Computed values

Sc3N2H3 (R-3m) / r2SCAN / magnetic moment 0.00 μB per formula unit
PbBi2O4 (Cmc2_1) / PBE / magnetic moment 0.00 μB per formula unit
TiNbCrMn (F-43m) / r2SCAN / magnetic moment 1.67 μB per formula unit
Zn9SnS10 (C2) / r2SCAN / magnetic moment 0.00 μB per formula unit
HfTiMn4 (F-43m) / LDA / magnetic moment 0.00 μB per formula unit
RhSiSb (P21) / r²SCAN+rVV10 / magnetic moment 0.00 μB per formula unit
MnNbO3 (R3c) / r2SCAN (remark: another spin order may be lower) / magnetic moment 4.0 μB per formula unit
Ag14Sb12O37 (R3) / LDA / magnetic moment 0.00 μB per formula unit
RbMnS2 (I-4m2) / PBEsol (remark: not the ground state) / magnetic moment 4.0 μB per formula unit
Sr2FeRhO6 (I4/mmm) / r2SCAN / magnetic moment 6.01 μB per formula unit
Mn2FeCo (F-43m) / r2SCAN / magnetic moment 4.31 μB per formula unit
Nb2C (P-3m1) / r²SCAN+D4 / magnetic moment 0.00 μB per formula unit
TiCl3 (P63/m) / PBE / magnetic moment 0.00 μB per formula unit
Cs4SnTe3 (R3m) / r²SCAN+rVV10 / magnetic moment 0.00 μB per formula unit
KRh4As3 (P4/mmm) / r2SCAN / magnetic moment 0.00 μB per formula unit
Ni7O8 (Cmmm) / r²SCAN+U / magnetic moment 0.00 μB per formula unit